First-principles data

Cs2SrMgAs2 (P-4m2) by HSE06 => calculated least direct gap 1.88 eV, calculated band gap with spin-orbit coupling 1.66 eV
CsKNbSeS2 (P-1) by HSE06 => calculated least direct gap 2.05 eV, calculated band gap with spin-orbit coupling 1.83 eV
CsGe8H (P2/m) by HSE06 => calculated least direct gap 0.96 eV
NaSrBr3 (R-3) by HSE06 => calculated least direct gap 5.63 eV
Rb4H2BrCl (P2/m) by HSE06 => calculated least direct gap 4.48 eV, calculated band gap with spin-orbit coupling 4.40 eV
Cs2RbGaBi2 (Ibam) by r2SCAN+rVV10 => calculated least direct gap 0.45 eV, calculated band gap with spin-orbit coupling 0.11 eV
pseudowollastonite-type strontium metasilicate by HSE06 => calculated least direct gap 6.53 eV, calculated band gap with spin-orbit coupling 6.47 eV
rock-salt strontium selenide, at the r2SCAN+rVV10 geometry by G0W0 from PBE => calculated least direct gap 4.42 eV [expt.: smallest direct gap 4.47 eV (NaCl type, single crystal, 2 K, direct gap at X point)]
Ca2PuZrN4 (P2/m) by HSE06 => calculated least direct gap 1.53 eV
CaAgPuCl6 (P-31c) by HSE06 => calculated least direct gap 3.53 eV
BaInF5 (C2/c) by HSE06 => calculated least direct gap 7.26 eV, calculated band gap with spin-orbit coupling 7.25 eV
Tl2LuSc5Te10 (C2/m) by HSE06 => calculated least direct gap 1.27 eV, calculated band gap with spin-orbit coupling 0.89 eV, density 5.76 g/cm³, energy above competing phases 6 meV/atom
C6H9Cl3O (P21/c) by HSE06 => calculated least direct gap 5.33 eV, calculated band gap with spin-orbit coupling 5.31 eV
Ba4SrO5 (Cmcm) by HSE06 => calculated least direct gap 3.45 eV, density 5.84 g/cm³, energy above competing phases 18 meV/atom
RbPd2O3 (R-3m) by HSE06 => calculated least direct gap 2.15 eV, calculated band gap with spin-orbit coupling 1.75 eV, calculated least direct gap with spin-orbit coupling 2.14 eV
Mn2CrI4Br2 (C2/m) by HSE06 => calculated least direct gap 2.37 eV
Li6CoCl8 (Fm-3m) by HSE06 => calculated least direct gap 4.41 eV
Rb2Pu(BO3)2 (R-3m) by HSE06 => calculated least direct gap 2.82 eV
Cs2CuI2Cl4 (I4/mmm) by HSE06 => calculated least direct gap 1.96 eV, calculated band gap with spin-orbit coupling 1.80 eV
BaSO4 (Cmcm) by r2SCAN => calculated least direct gap 6.44 eV
C11H9ClN4O4 (P-1) by HSE06 => calculated least direct gap 3.39 eV, calculated band gap with spin-orbit coupling 3.31 eV
Gd5V2O12 (C2) by HSE06 => calculated least direct gap 2.92 eV
LaOF (F-43m) by HSE06 => calculated least direct gap 6.72 eV, calculated band gap with spin-orbit coupling 6.67 eV
InAsSe3 (Cmc21) by HSE06 => calculated least direct gap 1.77 eV